DFT results

r2SCAN+U+rVV10 gives rhombohedral MnPbK2I6 (space group R-3, No. 148) an in-plane (ab) electron effective mass of 0.79 m₀ and an electron effective mass along c of 0.67 m₀.

PBEsol gives cubic MnY2S4 (space group Fd-3m, No. 227) (+3% uniaxial deformation along [001]) a σ (uniaxial, tension positive) of 1.770 GPa.

r2SCAN+rVV10 predicts that HfO2(10-1) (P21/c) on top of BN(0001) (P63/mmc) has a work of separation of 0.445 J/m², a shortest film–substrate distance of 1.54 angstrom and an interface dipole potential of -0.0909 eV.

r2SCAN predicts that Ca3Al (space group Pm-3m) has a lowest q = 0 optical phonon frequency ν_opt (minus sign if imaginary) of 116.0 cm-1.